DFT results

Calculations on Fe1 Mn1 Si5 in Cmcm with DFT (r2SCAN) yield a net magnetic moment μ of 0.00 Bohr magnetons per atom.
With hybrid DFT (HSE06), we obtain for CeCr4S8 in R-3m (remark: HSE06 closes the semilocal gap, though in our runs on magnetic salts it nearly always widened so narrow a gap, so its electrons may have settled in another state) a calculated band gap of 0.00 eV.